Simulation summary

DFT-r2SCAN predicts that ErNi2Ge2 [I4/mmm] has a plasma frequency ωp of 5.0 eV, a r.m.s. band velocity at the Fermi level of 0.51 ×10⁶ m/s, a DOS at EF summed over both spin channels of 0.57 per eV per atom, an Eliashberg coupling constant λ of 0.47, a transport electron-phonon coupling constant of 0.50 and a median phonon energy weighted by α_tr²F(ω)/ω of 11 meV. r²SCAN with HSE06 band edges gives N on S's site in sulvanite Cu3NbS4 [P-43m] an acceptor ionization energy (0/−) of 1.05 eV and a (0/−) level's depth below the conduction band minimum of 1.57 eV. DFT-HSE06 gives Au3Cu [Pm-3m] (-4.5% uniaxial deformation along [111]) (remark: doubtful) a DOS near EF (about ±0.2 eV) of 0.238 states/eV per atom, an average vF of 11.03 10⁵ m/s and an E_strain of 11.02 meV per atom. AM05 predicts that Li2GaMnSe4 [P2/m] (no spin) (remark: doubtful: it includes the strain energy of another functional's geometry) has a total energy relative to the ferromagnetically initialized calculation of 888.6 meV per Mn atom. r²SCAN+rVV10 predicts that NaAuBr4 [P2_1/c] has a V/N of 29 Å³ per atom. DFT-r2SCAN gives Ca2Ir3Ge [R-3m] a Fermi-level density of states of 0.59 per eV per atom. DFT-r2SCAN predicts that the S_O-O_i associate in β-Ga2O3 [C2/m] has a metastable (+/0) level relative to the valence band maximum of 1.17 eV and a metastable (−/2−) level relative to the valence band maximum of 2.31 eV. DFT-r2SCAN predicts that Li4Sr3Ge2N6 [C2/m] has an average Bader charge of Li of 0.86 e, an average Bader charge of Sr of 1.46 e, an average Bader charge of Ge of 1.82 e and an average Bader charge of N of -1.92 e. DFT-r2SCAN predicts that In3Se2S2 [C2/m] has a phonon-limited resistivity at 300 K along the most conductive direction (r2SCAN, with any spin-orbit correction) of 59.62 μΩ-cm. MACE-MPA-0 (machine-learned potential) gives AgCu3Al8 [C222] a lowest zone-center optical phonon frequency (negative if imaginary) of 65.14 cm⁻¹. r²SCAN+rVV10 with HSE06 band edges gives the LiO(0001)/Cu2CdSiTe4(103) heterojunction a band offset VBM(LiO) − VBM(Cu2CdSiTe4) of 0.197 eV and a band offset CBM(LiO) − CBM(Cu2CdSiTe4) of 3.42 eV. r²SCAN+D4 gives Hg3S2Se(010) surface [Cmc2_1] (t_film = 10.9 Å) an E_vac − E_CBM of 4.9 eV. DFT-r2SCAN gives Na4UO5 [I4/m] (temp. 300 K) a lattice contribution to the thermal conductivity parallel to a of 4.3 W m⁻¹ K⁻¹, a lattice thermal conductivity along [010] of 4.3 W m⁻¹ K⁻¹ and a lattice thermal conductivity along [001] of 6.8 W m⁻¹ K⁻¹. DFT-PBEsol gives TiTaCo3Ir [R3m] a lattice constant a of 4.700 Å, a cell parameter along the c axis of 12.10 Å, a crystal density of 12.87 g cm⁻³ and a ⟨dNN⟩ of 2.494 Å. r²SCAN+rVV10 gives the Sr(001)/B-terminated TiB2(0001) interface a work of separation of 3.00 J/m², a work of adhesion (lesser of the work of separation and twice the metal surface energy) of 0.84 J/m², a contact angle (CA) of 0 degrees and a vertical distance across the interface of 2.23 Å. DFT-r2SCAN gives Sc6RhGa5 [Cmmm] an interband imaginary permittivity ε″ at 0.5 eV of 51, an interband imaginary permittivity ε″ at 0.75 eV of 44, an interband imaginary permittivity ε″ at 1 eV of 36, an interband imaginary permittivity ε″ at 1.25 eV of 36, an interband imaginary permittivity ε″ at 1.5 eV of 32 and an interband imaginary permittivity ε″ at 2 eV of 21. r²SCAN+rVV10 gives FeC4PH12Br4 [F-43m] a splitting between the top valence band and the next same-spin band of 0.00 eV. r²SCAN with spin–orbit coupling predicts that electrons in Sr3Hf2O7 [Ccce] has a thermoelectric power at 900 K and a carrier density of 1e+18 cm⁻³ of -721 μV K⁻¹, a thermoelectric power at 900 K and a carrier density of 1e+19 cm⁻³ of -523 μV K⁻¹, a thermoelectric power at 900 K and a carrier density of 1e+20 cm⁻³ of -328 μV K⁻¹ and a thermoelectric power at 900 K and a carrier density of 1e+21 cm⁻³ of -154 μV K⁻¹. r²SCAN with HSE06 band edges gives Au3In on top of AlGaN2(0001) (remark: this method failed its lab check) an n-type SBH of 1.72 eV and a p-type SBH of 2.47 eV. r²SCAN+U gives Sr2NiMoO6 [I4/m] (temp. 600 K) a third- to second-order force ratio F3/F2 in percent at classical thermal displacements of 21, a 4ph percentage of the scattering rate of heat-carrying modes of 28 and a percentage of lattice thermal conductivity from wave-like tunnelling of 38. r²SCAN with spin–orbit coupling predicts that ZrCoRu2C [P4/mmm] has a magnetization due to electron spin of 0.21 T. r²SCAN+rVV10 gives TlGdAgTe3 [Cmcm] a magnetization M of 0.0 μ_B/atom. DFT-r2SCAN gives RuSi [Pnma] an elastic constant C44 of 114 GPa, an elastic constant C55 of 105 GPa and an elastic constant C66 of 132 GPa. DFT-HSE06 gives RuIrCu [P4/nmm] (remark: doubtful: it includes the strain energy of another functional's geometry) an E_form of 0.1 eV atom⁻¹.